When AlCrMo (I4mm) is calculated with r2SCAN, the electrons per atom (filled shells, Mo 4d) is 5.4, the band centre from the Fermi level (filled shells, Mo 4d) is -2.52 eV, the electrons per atom (filled shells, Cr 3d) is 5.1, the band centre from the Fermi level (filled shells, Cr 3d) is -2.24 eV, the electrons per atom (filled shells, Al 3p) is 2.2 and the band centre from the Fermi level (filled shells, Al 3p) is -3.41 eV. We ran r2SCAN+rVV10 on CaCl2IRb (P4/mmm) and found that its electrons per atom (filled shells, Rb 4p) is 6.0, its band centre from the valence band top (filled shells, Rb 4p) is -9.43 eV, its electrons per atom (filled shells, I 5p) is 5.7, its band centre from the valence band top (filled shells, I 5p) is -0.67 eV, its electrons per atom (filled shells, Cl 3p) is 5.8 and its band centre from the valence band top (filled shells, Cl 3p) is -1.40 eV. We ran r2SCAN on RhPt3 (P4/mmm) and found that its electrons per atom (filled shells, Rh 4d) is 8.1, its band centre from the Fermi level (filled shells, Rh 4d) is -2.91 eV, its electrons per atom (filled shells, Pt 5d) is 8.9 and its band centre from the Fermi level (filled shells, Pt 5d) is -3.48 eV. When HfMg14Nb (Amm2) is calculated with r2SCAN, the electrons per atom (filled shells, Hf 5d) is 3.7, the band centre from the Fermi level (filled shells, Hf 5d) is -1.26 eV, the electrons per atom (filled shells, Nb 4d) is 5.0 and the band centre from the Fermi level (filled shells, Nb 4d) is -1.25 eV.